[r2SCAN+U+rVV10] Fe2OBr4 (No. 12): unit cell volume (28 atoms) = 730.0 Å³
[r2SCAN+rVV10] KHTe (R3m): unit cell volume (hexagonal axes) = 269.8 Å³, number of atoms in the cell = 9
[DFT (r2SCAN)] Ni2SnP (Pnma): unit cell volume = 232.0 Å³, number of atoms in the cell = 16, volume per atom = 14.50 Å³
[hybrid DFT (HSE06)] Y2Co6Al3B (No. 187) (remark: doubtful): unit cell volume (Z = 1) = 177.1 Å³, volume per atom = 14.76 Å³